First-principles data

1. YFeAl2 [Cmcm]: r²SCAN unit cell volume (Z = 4) 295.1 Å³
2. Nb2TiCrN4 [Imma]: SevenNet-l3i5 (machine-learned potential) unit cell volume 322.4 Å³, number of atoms in the cell 32
3. YMnSi [P4/nmm]: GGA-PBEsol unit cell volume 106.4 Å³, number of atoms in the cell 6, volume per atom 17.73 Å³
4. Cu2ZnSiSe2S2 [P1]: r²SCAN unit cell volume (8 atoms) 155.6 Å³, volume per atom 19.45 Å³
5. KGaGe [P-6m2]: r²SCAN unit cell volume 83.79 Å³, number of formula units Z 1
6. WAsBr [P-3m1]: PBE+D3(BJ) unit cell volume 117.8 Å³, number of atoms in the cell 6
7. NbNi6Ge6 [P6/mmm]: optB88-vdW unit cell volume 176.4 Å³, number of atoms in the cell 13
8. SiO2 [P2_1]: GGA-PBEsol unit cell volume 185.0 Å³, number of atoms in the cell 12
9. Sc3ZnC [Pm-3m]: PET-OMAD-S (machine-learned potential) unit cell volume 87.98 Å³, number of atoms in the cell 5
10. Li2CuMnBr6 [P1]: r²SCAN+U unit cell volume (Z = 1) 239.7 Å³
11. UAgGa [P6_3/mmc]: PBEsol+D3(BJ)-ATM unit cell volume 108.2 Å³, number of atoms in the cell 6, volume per atom 18.04 Å³
12. Cs5AgI4 [I4/mmm]: PBEsol+D3(BJ) unit cell volume 1028 Å³, number of formula units Z 2
13. HfAg5 [P-62m]: GGA-PBEsol unit cell volume 103.3 Å³, number of atoms in the cell 6, volume per atom 17.22 Å³
14. SrPtAl6 [P4/mmm]: GGA-PBEsol unit cell volume 158.2 Å³, number of formula units Z 1
15. SrIrSi3 [I4mm]: r²SCAN unit cell volume 182.2 Å³, number of atoms in the cell 10
16. MgTaRuIr [F-43m]: r²SCAN unit cell volume (Z = 4) 242.3 Å³
17. SrPbP2Se6 [P-1]: r²SCAN+rVV10 unit cell volume (20 atoms) 527.6 Å³
18. Y2InGaAl3Sb7 [Cm]: r²SCAN unit cell volume (Z = 2) 863.5 Å³
19. Li2RaZrS4 [I-42m]: r²SCAN unit cell volume (Z = 2) 402.9 Å³
20. In3GaTe2Se2 [R3m]: PET-OMat-S+D3(BJ) (machine-learned potential) unit cell volume (hexagonal axes) 739.4 Å³, number of formula units Z 3
21. Ni3Pd [I4/mmm]: MACE-MPA-0 (machine-learned potential) unit cell volume (16 atoms) 193.9 Å³
22. Sn2SiGeO8 [I-4m2]: r²SCAN-L unit cell volume (24 atoms) 267.0 Å³
23. Au2AgIn2Sn [P-4m2]: PET-OMAD-S (machine-learned potential) unit cell volume 135.5 Å³, number of formula units Z 1, volume per atom 22.59 Å³
24. Hf3SnSe8 [P2/m]: PET-MAD-S 1.6+D3(BJ) (machine-learned potential) unit cell volume (12 atoms) 305.6 Å³
25. BiSn [Fm-3m]: rSCAN unit cell volume 252.7 Å³, number of atoms in the cell 8, volume per atom 31.59 Å³
26. ZnThN2 [Pna21]: r²SCAN unit cell volume (16 atoms) 251.5 Å³
27. cubic SrRuO3: GGA-PBEsol unit cell volume 59.80 Å³, number of formula units Z 1, volume per atom 11.96 Å³
28. CoO2 [I4/m]: HSE unit cell volume (24 atoms) 247.7 Å³, volume per atom 10.32 Å³
29. Ba4Pt3Si16P4 [P-43n]: r²SCAN unit cell volume (54 atoms) 1095 Å³
30. MgCu2Zn3O6 [R3]: GGA-PBE unit cell volume (hexagonal axes, 36 atoms) 440.1 Å³, volume per atom 12.23 Å³
31. InSc3O6 [Cm]: GGA-PBEsol unit cell volume (Z = 2) 245.4 Å³
32. Mg4TiSiO8 [F-43m]: GGA-PBEsol unit cell volume 558.7 Å³, number of formula units Z 4